First-principles data

Formula & Symmetry & Method & Result \\
\hline
ZnAgMg2Ba & I4mm, no. 107 & r²SCAN & E_hull 27 meV atom⁻¹; cohesive energy Ec 2.14 eV/atom; D(EF) 0.69 per eV per atom; bare Sommerfeld coefficient 8.10 mJ/(mol K²); calculated density 4.54 g/cm^3 \\
Bi2AuPd4 & C2/m, no. 12 & r²SCAN & E_hull 23 meV atom⁻¹; cohesive energy Ec 3.70 eV/atom; D(EF) 0.45 per eV per atom; bare Sommerfeld coefficient 7.42 mJ/(mol K²); calculated density 13.08 g/cm^3; ΔEf with SOC -0.150 eV/atom \\
Ho6Cu16Al7 & Fm-3m & r²SCAN & E_hull 0.0 meV atom⁻¹; D(EF) 0.46 per eV per atom; bare Sommerfeld coefficient 31.6 mJ/(mol K²); calculated density 8.03 g/cm^3 \\
Al6FeSi2 & P-62m, no. 189 & r²SCAN & E_hull 94 meV atom⁻¹; cohesive energy Ec 3.97 eV/atom; D(EF) 0.19 per eV per atom; bare Sommerfeld coefficient 4.14 mJ/(mol K²); calculated density 3.33 g/cm^3 \\
AlGaMg6 & P4/mmm, no. 123 & r²SCAN & E_hull 31 meV atom⁻¹; cohesive energy Ec 2.12 eV/atom; D(EF) 0.37 per eV per atom; bare Sommerfeld coefficient 7.04 mJ/(mol K²); calculated density 2.47 g/cm^3 \\
In2ZnTi9 & P4/mmm, no. 123 & r²SCAN & E_hull 18 meV atom⁻¹; cohesive energy Ec 4.19 eV/atom; D(EF) 0.61 per eV per atom; bare Sommerfeld coefficient 17.3 mJ/(mol K²); calculated density 5.58 g/cm^3 \\
Ga2Au5Ba2 & P4/mmm, no. 123 & r²SCAN & E_hull 108 meV atom⁻¹; cohesive energy Ec 3.54 eV/atom; D(EF) 0.33 per eV per atom; bare Sommerfeld coefficient 6.93 mJ/(mol K²); calculated density 10.54 g/cm^3; ΔEf with SOC -0.540 eV/atom \\
NiAg3Cl6 & R-3, no. 148 & r2SCAN+U & E_hull 57 meV atom⁻¹; D(EF) 0.38 per eV per atom; bare Sommerfeld coefficient 9.0 mJ/(mol K²); calculated density 4.44 g/cm^3 \\
Y2IrZn & Fm-3m & r²SCAN & E_hull 40 meV atom⁻¹; cohesive energy Ec 4.87 eV/atom; D(EF) 0.50 per eV per atom; bare Sommerfeld coefficient 4.76 mJ/(mol K²); calculated density 8.64 g/cm^3; ΔEf with SOC -0.657 eV/atom \\
La2PdN & Cmcm & r²SCAN & E_hull 56 meV atom⁻¹; cohesive energy Ec 5.32 eV/atom; D(EF) 0.50 per eV per atom; bare Sommerfeld coefficient 4.72 mJ/(mol K²); calculated density 7.54 g/cm^3 \\
TiFe2Te3 & P21/m, no. 11 & r2SCAN+rVV10 & E_hull 53 meV atom⁻¹; cohesive energy Ec 4.11 eV/atom; D(EF) 0.22 per eV per atom; bare Sommerfeld coefficient 3.12 mJ/(mol K²); calculated density 6.16 g/cm^3; ΔEf with SOC -0.389 eV/atom \\
In2Zr5C3 & R-3m, no. 166 & r²SCAN & E_hull 0.0 meV atom⁻¹; cohesive energy Ec 6.49 eV/atom; D(EF) 0.24 per eV per atom; bare Sommerfeld coefficient 5.8 mJ/(mol K²); calculated density 6.91 g/cm^3 \\
ZnPt2V & P4/mmm, no. 123 & r²SCAN & E_hull 0.0 meV atom⁻¹; cohesive energy Ec 5.04 eV/atom; D(EF) 0.36 per eV per atom; bare Sommerfeld coefficient 3.44 mJ/(mol K²); calculated density 14.7 g/cm^3; ΔEf with SOC -0.642 eV/atom \\
GaPdCaBa & R3m, no. 160 & r2SCAN+rVV10 & E_hull 93 meV atom⁻¹; cohesive energy Ec 3.51 eV/atom; D(EF) 0.78 per eV per atom; bare Sommerfeld coefficient 7.40 mJ/(mol K²); calculated density 4.46 g/cm^3 \\
Pt5Rh2Ni & Fmmm, no. 69 & r²SCAN & E_hull 16 meV atom⁻¹; cohesive energy Ec 5.54 eV/atom; D(EF) 1.05 per eV per atom; bare Sommerfeld coefficient 19.68 mJ/(mol K²); calculated density 17.71 g/cm^3; ΔEf with SOC -0.046 eV/atom \\
Hf2Pu2O5S2 & I4/mmm, no. 139 & r²SCAN & E_hull 9 meV atom⁻¹; cohesive energy Ec 6.84 eV/atom; D(EF) 0.06 per eV per atom; bare Sommerfeld coefficient 1.6 mJ/(mol K²); calculated density 8.77 g/cm^3; ΔEf with SOC -3.238 eV/atom \\